[r²SCAN] tetragonal Sc2CrIr5B2 in P4/mbm: calculated band gap with spin-orbit coupling = 0.00 eV
[r2SCAN+SOC] orthorhombic Ge2SiS6 in Ibam, valence-band holes: Seebeck coefficient at 900 K (doping 1e+18 per cm³) = 715 μV/K, Seebeck coefficient at 900 K (doping 1e+19 per cm³) = 516 μV/K, Seebeck coefficient at 900 K (doping 1e+20 per cm³) = 320 μV/K, Seebeck coefficient at 900 K (doping 1e+21 per cm³) = 133 μV/K
[r2SCAN+U] tetragonal BiCrSnO6 in P42nm: energy above hull = 82 meV/atom, density = 7.37 g/cm³, formation energy with spin-orbit coupling = -1.651 eV/atom
[r2SCAN+SOC] tetragonal CrMnAu2 in I-4m2: orbital moments (spins along c, Cr) = -0.032 μB
[HSE] FeAlGe in P4/nmm: calculated band gap = 0.00 eV
[r2SCAN+U] monoclinic MnV3(PO4)4 in Pm: shear modulus = 48.3 GPa, Young's modulus = 116 GPa, Poisson ratio = 0.20, density = 3.52 g/cm³, hydrostatic bulk modulus = 64.7 GPa, universal anisotropy index = 0.50
[GGA-PBEsol] MAX-phase Nb2GaC, Nb-site Zr, 1 in every 16 substituted: density of states within about 0.4 eV of the Fermi level = 0.393 states/eV per atom
[r²SCAN] tetragonal YCuMg30O32 in P4/mmm: electron density of states mass = 0.37 m_e, effective density of conduction states at 300 K = 5.6e+18 per cm³, distance to the next conduction band = 1.33 eV, hole density of states mass = 25 m_e, effective density of valence states at 300 K = 3.1e+21 per cm³, distance to the next valence band = 0.00 eV
[r2SCAN+rVV10] rhombohedral Cs3Ac3ThSe8 in R-3m, T = 600 K: cubic forces at classical thermal displacements percent of harmonic = 30, four phonon percent of heat carrying phonons scattering = 14, tunnelling percent of conductivity = 22
[HSE] tetragonal CaPtGeSi2 in I4mm, constrained to the CaNiGeSi2 lattice: lowest optical phonon at the zone centre (negative if imaginary) = 106.4 cm⁻¹
[r²SCAN] orthorhombic Y3RhPd2 in Cmmm: states at the Fermi level = 0.50 per eV per atom
[HSE] orthorhombic ScNbO4 in Pnc2, Sc vacancy: transition level above valence band (+2/0) = 1.27 eV, transition level below conduction band (+2/0) = 3.65 eV
[r2SCAN+rVV10] amorphous silicon sodium aluminum oxide (Na/(Si+Na+Al) = 0.3, Al/(Si+Na+Al) = 0.16) (remark: a learned potential made the glass; this method failed its lab check; its conductivities tend to be low): Allen-Feldman thermal conductivity at 300 K = 0.843 W/(m K), thermal diffusivity at 300 K = 0.438 mm²/s
[r²SCAN] orthorhombic Na2CuScF7 in Pnma: electron mass (along a) = 22 m_e, electron mass (along c) = 35 m_e
[r²SCAN] trigonal BaSi2: permittivity at 633 nm (ε1) = 7.9, permittivity at 633 nm (ε2) = 13
[r2SCAN with HSE06 band edges] Pr2MoB2O9 in P-1, Be on B's site, site 2i at 0.24 0.75 0.84: unpaired electrons (charge +1) = 0.00, unpaired electrons (charge 0) = 1, unpaired electrons (charge -1) = 0.00